Simulation summary

* Ca2ZnAsP (Cmc21): r2SCAN meta-GGA Pugh's ratio B/G 1.54, P-wave velocity VP 5.36 km s⁻¹, shear-wave speed cs 3.16 km s⁻¹, Debye sound velocity vD 3.50 km s⁻¹, Debye temperature TD 367 K, theoretical minimum κL 0.81 W/mK